DFT results

CaBaN (P3m1)
functional: r²SCAN+rVV10
convex hull distance ΔE_hull: 52 meV atom⁻¹
cohesive energy: 3.81 eV per atom
DOS(E_F): 0.33 per eV per atom
band-structure Sommerfeld coefficient γ_band: 2.31 mJ/(mol K²)
density ρ: 3.70 g/cm³

Rh6In2Sn3B2 (P-62m)
functional: r2SCAN
convex hull distance ΔE_hull: 13 meV atom⁻¹
cohesive energy: 5.05 eV per atom
DOS(E_F): 0.29 per eV per atom
band-structure Sommerfeld coefficient γ_band: 9.0 mJ/(mol K²)
density ρ: 9.64 g/cm³
formation energy E_f calculated with spin–orbit coupling (SOC): -0.465 eV per atom

Pd₅ScS (P4/mmm)
functional: r2SCAN
convex hull distance ΔE_hull: 71 meV atom⁻¹
cohesive energy: 4.56 eV per atom
DOS(E_F): 0.55 per eV per atom
band-structure Sommerfeld coefficient γ_band: 9.10 mJ/(mol K²)
density ρ: 9.22 g/cm³

SnAgLi₂ (F-43m)
functional: r2SCAN
convex hull distance ΔE_hull: 0.0 meV atom⁻¹
cohesive energy: 2.69 eV per atom
DOS(E_F): 0.26 per eV per atom
band-structure Sommerfeld coefficient γ_band: 2.44 mJ/(mol K²)
density ρ: 5.70 g/cm³
formation energy E_f calculated with spin–orbit coupling (SOC): -0.374 eV per atom

MoPd6Zn (P4/mmm)
functional: r2SCAN
convex hull distance ΔE_hull: 10 meV atom⁻¹
cohesive energy: 4.19 eV per atom
DOS(E_F): 0.36 per eV per atom
band-structure Sommerfeld coefficient γ_band: 6.80 mJ/(mol K²)
density ρ: 11.3 g/cm³

La4Pt2I3 (P-3m1)
functional: r²SCAN+rVV10
convex hull distance ΔE_hull: 13 meV atom⁻¹
cohesive energy: 5.15 eV per atom
DOS(E_F): 0.73 per eV per atom
band-structure Sommerfeld coefficient γ_band: 15.48 mJ/(mol K²)
density ρ: 7.19 g/cm³
formation energy E_f calculated with spin–orbit coupling (SOC): -1.410 eV per atom

SnPd₃La₄ (Pmm2)
functional: r2SCAN
convex hull distance ΔE_hull: 54 meV atom⁻¹
cohesive energy: 4.74 eV per atom
DOS(E_F): 0.67 per eV per atom
band-structure Sommerfeld coefficient γ_band: 12.64 mJ/(mol K²)
density ρ: 7.52 g/cm³
formation energy E_f calculated with spin–orbit coupling (SOC): -0.826 eV per atom

Ir₂NiSc₃ (P4/mmm)
functional: r2SCAN
convex hull distance ΔE_hull: 20 meV atom⁻¹
cohesive energy: 6.07 eV per atom
DOS(E_F): 0.45 per eV per atom
band-structure Sommerfeld coefficient γ_band: 6.30 mJ/(mol K²)
density ρ: 9.82 g/cm³
formation energy E_f calculated with spin–orbit coupling (SOC): -0.891 eV per atom

IrTi₄Sb₂ (I4/mcm)
functional: r2SCAN
convex hull distance ΔE_hull: 55 meV atom⁻¹
cohesive energy: 5.06 eV per atom
DOS(E_F): 0.47 per eV per atom
band-structure Sommerfeld coefficient γ_band: 7.77 mJ/(mol K²)
density ρ: 7.58 g/cm³
formation energy E_f calculated with spin–orbit coupling (SOC): -0.643 eV per atom

Pt₂Ca₂Sr (Cmc2₁)
functional: r2SCAN
convex hull distance ΔE_hull: 60 meV atom⁻¹
cohesive energy: 4.28 eV per atom
DOS(E_F): 0.20 per eV per atom
band-structure Sommerfeld coefficient γ_band: 2.40 mJ/(mol K²)
density ρ: 6.88 g/cm³
formation energy E_f calculated with spin–orbit coupling (SOC): -0.771 eV per atom

HfNbC2 (R-3m)
functional: r2SCAN
convex hull distance ΔE_hull: 0.0 meV atom⁻¹
cohesive energy: 7.89 eV per atom
DOS(E_F): 0.31 per eV per atom
band-structure Sommerfeld coefficient γ_band: 2.92 mJ/(mol K²)
density ρ: 10.38 g/cm³
formation energy E_f calculated with spin–orbit coupling (SOC): -0.880 eV per atom

ordered La₄Sb₁.₅P₁.₅ (C2)
functional: r²SCAN+rVV10
convex hull distance ΔE_hull: 61 meV atom⁻¹
cohesive energy: 5.19 eV per atom
DOS(E_F): 0.83 per eV per atom
band-structure Sommerfeld coefficient γ_band: 13.79 mJ/(mol K²)
density ρ: 6.37 g/cm³
formation energy E_f calculated with spin–orbit coupling (SOC): -1.418 eV per atom